Task: estimate the r2SCAN+rVV10 result for amorphous indium silicon tin oxide (Si/(In+Si+Sn) = 0.1, Sn/(In+Si+Sn) = 0.06) (remark: a learned potential made the glass; this method failed its lab check; its conductivities tend to be low).
Answer: thermal conductivity at 300 K from Allen-Feldman theory 0.733 W/m-K and heat diffusivity at 300 K 0.303 mm²/s

Q: What does r2SCAN+rVV10 give for amorphous HfAlSiOx (Hf:Al:Si = 46:30:24) (remark: a learned potential made the glass; this method failed its lab check; its conductivities tend to be low)?
A: The thermal conductivity at 300 K from Allen-Feldman theory is 0.764 W/m-K and the heat diffusivity at 300 K is 0.327 mm²/s.

Task: estimate the r2SCAN+rVV10 result for amorphous In73Si27 oxide (remark: a learned potential made the glass; this method failed its lab check; its conductivities tend to be low).
Answer: thermal conductivity at 300 K from Allen-Feldman theory 0.670 W/m-K and heat diffusivity at 300 K 0.285 mm²/s

Task: estimate the r2SCAN+rVV10 result for amorphous tantalum aluminum zirconium oxide (Al/(Ta+Al+Zr) = 0.06, Zr/(Ta+Al+Zr) = 0.05) (remark: a learned potential made the glass; this method failed its lab check; its conductivities tend to be low).
Answer: thermal conductivity at 300 K from Allen-Feldman theory 0.694 W/m-K and heat diffusivity at 300 K 0.307 mm²/s